DFT results

Crystal & Space group & Functional & Remark & Result \\
\hline
Mg$_2$Cd$_4$SeTe$_5$ & #156 & PET-OMat-S (machine-learned potential) & - & volume of the unit cell 414.8 Å³; number of formula units Z 1 \\
scheelite-type BaMoO$_4$ & - & r2SCAN meta-GGA & - & volume of the unit cell 402.7 Å³; number of formula units Z 4 \\
NbWSiC3 & P3m1 & rev-vdW-DF2 & - & volume of the unit cell 74.48 Å³; number of atoms in the cell 6; volume per atom 12.41 Å³ \\
Ge$_6$SeTe$_5$ & #8 & DFT-LDA & - & volume of the unit cell 608.6 Å³; number of formula units Z 2 \\
KAlSeTe & #24 & PBEsol+D3(BJ) & doubtful: it relaxed to a cell whose proportions differ from the given one's by over 8% & volume of the unit cell (Z = 4) 473.8 Å³; volume per atom 29.61 Å³ \\
Pb$_3$Se$_2$Te & #71 & DFT (PBEsol) & - & volume of the unit cell 361.1 Å³; number of atoms in the cell 12; volume per atom 30.09 Å³ \\
Mg$_3$Hf$_2$ & #166 & DFT-LDA & - & volume of the unit cell (hexagonal axes, Z = 3) 321.5 Å³ \\
GaSc$_5$N$_6$ & #38 & r2SCAN meta-GGA & - & volume of the unit cell 314.2 Å³; number of formula units Z 2; volume per atom 13.09 Å³ \\